{"compound": "Ca1 Mn1 O8 S2", "space_group": "C2/m", "method": "HSE06", "volume of the conventional unit cell [Å³]": 316.3, "number of atoms in the cell": 24}
{"compound": "La1 Li1 S2", "space_group": "R-3m", "method": "r2SCAN", "volume of the conventional unit cell (hexagonal axes, Z = 3) [Å³]": 277.3}
{"compound": "Al4 As3 Ga1 Sb2", "space_group": "I-4m2", "method": "PET-MAD-S 1.6 (machine-learned potential)", "volume of the conventional unit cell [Å³]": 509.0, "number of formula units Z": 2}
{"compound": "sodium tetratitanate", "space_group": "P-1", "method": "r2SCAN+rVV10", "volume of the conventional unit cell [Å³]": 174.5, "number of formula units Z": 1}
{"compound": "Cr2 N1 Rh2", "space_group": "R-3m", "method": "r2SCAN", "volume of the conventional unit cell (hexagonal axes) [Å³]": 172.7, "number of formula units Z": 3, "volume per atom [Å³]": 11.51}
{"compound": "Rh2 Sn2 Sr1", "space_group": "P4/nmm", "method": "r2SCAN+rVV10", "volume of the conventional unit cell [Å³]": 218.8, "number of atoms in the cell": 10}
{"compound": "Au2 Co1 Y8", "space_group": "C2/m", "method": "r2SCAN", "volume of the conventional unit cell [Å³]": 587.4, "number of atoms in the cell": 22}
{"compound": "F6 Ra1 Sr2", "space_group": "I4/mmm", "method": "r2SCAN", "volume of the conventional unit cell (18 atoms) [Å³]": 322.6}